Computed values

I6SnTl2 (Fm-3m, #225) was studied in PBEsol, where its cell volume (Z = 4) equals 1379 Å³.